Computed values

PdZrMg (No. 189) by r2SCAN meta-GGA → unit cell volume (9 atoms) 170.8 Å³
Ta2Al4C5 (R-3m) by r2SCAN meta-GGA → unit cell volume (hexagonal axes, Z = 3) 369.9 Å³
MnAg2Sn (Fm-3m) by DFT (PBE) → unit cell volume 300.8 Å³, number of atoms in the cell 16, volume per atom 18.80 Å³
SmB3O6 (C2) by r2SCAN meta-GGA → unit cell volume (Z = 2) 220.2 Å³, volume per atom 11.01 Å³
YPdZn (P-62m) by r2SCAN meta-GGA → unit cell volume (9 atoms) 175.5 Å³, volume per atom 19.50 Å³
PdPtSb4 (No. 123) by r2SCAN meta-GGA → unit cell volume (Z = 1) 143.5 Å³, volume per atom 23.91 Å³
V3W2 (No. 69) by HSE06 hybrid DFT → unit cell volume 284.1 Å³, number of formula units Z 4, volume per atom 14.21 Å³
ScCsIBr3 (No. 14) by HSE06 hybrid DFT → unit cell volume 1054 Å³, number of formula units Z 4
low-temperature argyrodite SnAg8Se6 by AM05 (remark: it relaxed far from the starting structure) → unit cell volume 675.3 Å³, number of formula units Z 2
CoCr (No. 51) by r2SCAN meta-GGA → unit cell volume 42.01 Å³, number of atoms in the cell 4, volume per atom 10.50 Å³
Ni3PdSi4 (No. 6) by DFT (PBE) → unit cell volume 103.7 Å³, number of formula units Z 1
Zn5HgS6 (No. 156) by revPBE → unit cell volume (Z = 1) 261.7 Å³